Simulation summary

germanium tetrafluoride (space group Fdd2)
functional: rev-vdW-DF2
remark: doubtful
unit cell volume (Z = 8): 654.3 Å³
volume per atom: 16.36 Å³